Computed values

Formula & Space group & Case & Functional & Remark & Adsorption energy of C by RPBE [eV] & Adsorption energy of O by RPBE [eV] & Adsorption energy of C less that of O by RPBE [eV] \\
\hline
orthorhombic Mn3N(0 0 1) slab & Pmma & slab: large & RPBE & relaxed again to a c axis 7% shorter than its try's & 1.38 & -0.38 & 1.76 \\